TiTl₂NaCl₆ (space group P1̄) / r2SCAN+U+rVV10 / conventional cell volume 256.5 Å³ / number of atoms in the cell 10
Mo₂W (space group P1̄) / HSE06 / conventional cell volume (6 atoms) 93.28 Å³ / volume per atom 15.55 Å³
Ti3Nb3Pb2 (space group R32) / PET-OMat-S (machine-learned potential) / conventional cell volume (hexagonal axes) 458.7 Å³ / number of formula units Z 3 / volume per atom 19.11 Å³
Nb3Pd (space group Pm-3n) / optPBE-vdW / conventional cell volume 140.5 Å³ / number of atoms in the cell 8 / volume per atom 17.57 Å³
CdTi₂ (space group C2/m) / MS-B86bl / conventional cell volume (6 atoms) 109.2 Å³
Sn₃TaS₅Se₃ (space group Pm) / optB88-vdW / conventional cell volume 298.6 Å³ / number of atoms in the cell 12
Ga₂ZnSe₄ (space group Fd3̄m) / PBEsol / conventional cell volume 1206 Å³ / number of atoms in the cell 56
AuAg3In8 (space group Pm-3m) / r2SCAN / conventional cell volume 287.3 Å³ / number of formula units Z 1
NiAs-type CrSb / PBEsol / conventional cell volume (4 atoms) 77.26 Å³
MgCaS₂ (space group P4/mmm) / r2SCAN+D4 / conventional cell volume 81.58 Å³ / number of atoms in the cell 4
CuTaGe (space group I4/mmm) / HSE06 / conventional cell volume 176.2 Å³ / number of formula units Z 4
SnAuMn₃Mg (space group R3m) / r2SCAN (remark: not the ground state; doubtful) / conventional cell volume (hexagonal axes, Z = 3) 268.4 Å³ / volume per atom 14.91 Å³
Sc₂TeSe₃ (space group P4̄m2) / SevenNet-0 (machine-learned potential) / conventional cell volume 135.5 Å³ / number of formula units Z 1
Sc2PdCuGa4 (space group Amm2) / r2SCAN / conventional cell volume (Z = 2) 261.0 Å³
Ag2CdSnSeS3 (space group Pm) / HISS (remark: doubtful: this method may have relaxed the cell to another structure than the given one) / conventional cell volume 209.6 Å³ / number of atoms in the cell 8 / volume per atom 26.20 Å³
CeRu2Sb2 (space group I4/mmm) / r2SCAN / conventional cell volume (Z = 2) 215.8 Å³
Al₂PtPdEu (space group P4/nmm) / r2SCAN / conventional cell volume 192.2 Å³ / number of atoms in the cell 10
FeCr₃ (space group Fm3̄m) / PET-OMat-S (machine-learned potential) (remark: not the ground state) / conventional cell volume (Z = 4) 183.4 Å³
RbGeTe₂ (space group I4̄2m) / r2SCAN+rVV10 / conventional cell volume (16 atoms) 543.0 Å³ / volume per atom 33.94 Å³
CoFe₂Ge (space group P4/mmm) / HSE03 (remark: doubtful) / conventional cell volume (4 atoms) 51.55 Å³ / volume per atom 12.89 Å³
ilmenite-type MgSnO3 (space group R-3) / HSE06 / conventional cell volume (hexagonal axes) 337.2 Å³ / number of atoms in the cell 30 / volume per atom 11.24 Å³
CuBiSb2 (space group P3) / r2SCAN+rVV10 / conventional cell volume (Z = 16) 1738 Å³ / volume per atom 27.16 Å³
ZrSiC₂ (space group P6₃mc) / MACE-MPA-0 (machine-learned potential) / conventional cell volume (8 atoms) 106.6 Å³ / volume per atom 13.33 Å³
WTaS₂Se₂ (space group P3m1) / PBE+D3(BJ) / conventional cell volume (12 atoms) 231.7 Å³ / volume per atom 19.31 Å³
GaInAg₂O₄ (space group P6̄m2) / r2SCAN / conventional cell volume 213.3 Å³ / number of formula units Z 2
ZnAgTi₂ (space group I4/mmm) / HSE06 / conventional cell volume 129.9 Å³ / number of atoms in the cell 8 / volume per atom 16.24 Å³
Zn₃Li₂O₄ (space group P4̄m2) / r2SCAN / conventional cell volume 190.1 Å³ / number of atoms in the cell 18 / volume per atom 10.56 Å³
AuSnBi (space group F-43m) / MS0 / conventional cell volume 315.5 Å³ / number of atoms in the cell 12
AlCrF₆ (space group R3̄) / WC / conventional cell volume (hexagonal axes) 275.3 Å³ / number of formula units Z 3
Zr₂PN (space group P4/mmm) / PBEsol / conventional cell volume 60.16 Å³ / number of formula units Z 1
low-temperature Li₃AsO₄ / PET-OMAD-S (machine-learned potential) / conventional cell volume (Z = 2) 168.9 Å³
MgNiF4 (space group Cmmm) / PET-OMat-S (machine-learned potential) / conventional cell volume (Z = 2) 137.3 Å³